First-principles data

Formula	Symmetry	System	Functional	Remark	Result
Sc2AlNbO7	Cm	-	HSE12	-	strong-absorption onset (α = 10 μm⁻¹) 6.522 eV; reflectance (589 nm) 9.347 %; refractive index at a wavelength of 589 nm 1.881; imaginary part of the refractive index at 589 nm 0.000; refractive index at a wavelength of 193 nm 2.588; imaginary part of the refractive index at 193 nm 0.045
Cs5FeO4	P21/c	(010) surface, ending in Cs over Cs and Cs, from the bulk band edges	HSE06	The ionisation energy lies outside the usual range, so it may be wrong	surface ionization energy 2.21 eV
Rb2AgAu3I8	C2/c	-	HSE06	-	theoretical smallest direct gap 1.15 eV; theoretical energy gap including spin-orbit interaction 1.11 eV; theoretical E_g^dir (with SOC) 1.11 eV
Li2BaMg(PO4)2	P-3	conduction electrons	r²SCAN+SOC	-	maximum power factor per unit relaxation time (PF/τ) at 300 K 13 ×10¹⁰ W/(m K² s); maximum power factor per unit relaxation time (PF/τ) at 600 K 36 ×10¹⁰ W/(m K² s); maximum power factor per unit relaxation time (PF/τ) at 900 K 54 ×10¹⁰ W/(m K² s)